Computed values

With r2SCAN+rVV10, we obtain for KPbBrF2 in I4mm, tetragonal a magnetic moment of 0.00 μB/formula unit.
Calculations on Rb2AgHoF6 in I4/m, tetragonal with PBEsol (remark: another spin order may be lower) yield a magnetic moment of 4.0 μB/formula unit.
With r2SCAN, we obtain for MnFe3Si2 in P-3m1 a magnetic moment of 9.69 μB/formula unit.
Calculations on PtFe6Ni7 in P4/mmm, tetragonal with BEEF-vdW (remark: another spin order may be lower) yield a magnetic moment of 20.56 μB/formula unit.
With r2SCAN+rVV10, we obtain for GeSb4Se4 in P-3m1, trigonal a magnetic moment of 0.00 μB/formula unit.
Calculations on FeAl in Pm-3m, cubic with r2SCANh (remark: in its own antiferromagnetic order) yield a magnetic moment of 0.00 μB/formula unit.
With r2SCAN, we obtain for IrB2 in C2/m, monoclinic a magnetic moment of 0.00 μB/formula unit.
Calculations on Fe3CoB2 in Fmm2 with PBEsol yield a magnetic moment of 5.92 μB/formula unit.
With r2SCAN, we obtain for La3Pd4 in R-3, rhombohedral a magnetic moment of 0.00 μB/formula unit.
With r2SCAN, we obtain for Sr2Pb in Pnma, orthorhombic a magnetic moment of 0.00 μB/formula unit.
Calculations on ScAg3Hg2O2 in P-3m1 with r2SCAN yield a magnetic moment of 0.00 μB/formula unit.
With r2SCAN, we obtain for CrH(NH2)2 in C2/c a magnetic moment of 0.00 μB/formula unit.